First-principles data

DFT-r2SCAN run on GaFe3Ge2 (P6/mmm), (10-11)-oriented surface, Ge-terminated, with FeGa beneath finished: work function = 4.77 eV
DFT-r2SCAN run on Cu3NiMg2 (R-3m), (0001)-oriented surface, terminated by half a plane of Mg, with Ni beneath finished: work function = 3.84 eV
DFT-r2SCAN run on Mn2USi2 (I4/mmm), (1 0 1)-oriented surface, Mn-terminated, with Si beneath finished: work function = 4.14 eV
HSE12+SOC run on Al3La3Si (Imm2), (0 1 0)-oriented surface, t_film = 4.4 Å finished: work function = 3.10 eV
DFT-r2SCAN run on Rh6La7 (P63/m), (12-30)-oriented surface finished: work function = 2.17 eV
BEEF-vdW run on MnNbLaGe2 (I-4m2), (1 0 0)-oriented surface, t_film = 8.1 Å finished: work function = 3.93 eV
DFT-r2SCAN run on Ta7Ca6N14 (R-3), (0001)-oriented surface finished: work function = 3.10 eV
DFT-r2SCAN run on 211 MAX phase AlTi2C, (10-10)-oriented surface finished: work function = 4.06 eV
DFT-r2SCAN run on In2PtPd (P-3m1), (20-21)-oriented surface finished: work function = 4.21 eV
HISS run on Au2ZrMg3 (Pmc21), (1 1 0)-oriented surface, t_film = 12.1 Å finished: work function = 4.04 eV
r²SCAN+rVV10 run on In2CaAs2 (R-3m), (10-11)-oriented surface, In-terminated, with As beneath finished: work function = 4.15 eV
DFT-r2SCAN run on GaPd3Li4 (R-3m), (01-12)-oriented surface finished: work function = 2.98 eV
DFT-r2SCAN run on In6Sc5Y (Immm), (0 1 1)-oriented surface, Sc-terminated, with In, Sc, In, Sc, In, Sc and In beneath finished: work function = 3.32 eV
DFT-HSE06 run on SnMg4Sb (P4/mmm), (1 0 1)-oriented surface, t_film = 11.8 Å finished: work function = 2.72 eV
r²SCAN+rVV10 run on Al2Zn4Te5 (I41/amd), (0 0 1)-oriented surface finished: work function = 4.48 eV
DFT-r2SCAN run on Heusler YCu2In (Fm-3m), (111) surface, ending in Y over Cu finished: work function = 2.61 eV